First-principles data

compound, space group, method, remark, formation energy referenced to the Fm-3m phases of ZrPd₂Sn and ZrAg₂Sn [meV per atom]
Zr₄Ag₃Pd₅Sn₄, "P-43m, No. 215", PBEsol, doubtful: the cell and its end members may not have kept one structure, -28.04